DFT results

Within DFT (r2SCAN), tetragonal Y₂AgAu (space group P4/mmm, #123) is found to have a K0 of 83 GPa. monoclinic BaCuPdF₆ (space group C2, #5) was studied in r²SCAN shifted to the HSE06 gap, where its long-wavelength refractive index equals 1.51, its high-frequency dielectric constant equals 2.29, its index of refraction n for 589 nm light equals 1.53, its optical birefringence (λ → ∞) equals 0.043, its Δn(589 nm) equals 0.048 and its Abbe coefficient equals 57. Within optPBE-vdW, tetragonal MnCo₂CuN (space group P4/mmm, #123) is found to have a D(E) averaged from about 0.2 eV below to about 0.2 eV above EF of 0.991 states/eV per atom, a spin polarisation of the electronic states near the Fermi level of -12.85 % and a maximum site-projected spin moment of 2.828 Bohr magnetons. The (031) surface of K5NaHg3PbSn2 (space group Amm2) was studied in r²SCAN+rVV10, where its surface energy per unit area equals 0.42 J/m². Within rVV10, monoclinic CdSn₂I₆ (space group C2/m, #12) (remark: without LO-TO splitting) is found to have a highest phonon wavenumber at q = 0 (without LO–TO splitting) of 131 cm-1. Within DFT (r2SCAN), monoclinic Zr₂Ir₂BiSb (space group Pm, #6) is found to have a CBM effective mass of 0.25 mₑ. Within r²SCAN+U, orthorhombic MgCoF₅ (space group Immm, #71) is found to have a Néel point of 58 K, a magnetic ordering temperature in the mean-field approximation of 336 K, a TCW of -351 K, a magnon bandwidth of 43 meV and a maximum spin wave speed c_max of 24 km s⁻¹. Within DFT (r2SCAN), Y6NiSi2S14 (space group P3) (at 300 K) is found to have a lattice component of thermal conductivity (κl) of 1.8 W/m·K, a κ_lat without phonon-isotope scattering of 1.8 W/m·K, a lattice thermal conductivity at a grain size of 100 nm of 1.3 W/m·K, a thermal diffusivity α (lattice only) of 0.99 mm²/s, a volumetric heat capacity at constant volume of 1.79 MJ/(m³ K) and a heat-capacity-weighted phonon–phonon linewidth in per cent of frequency of 2.0.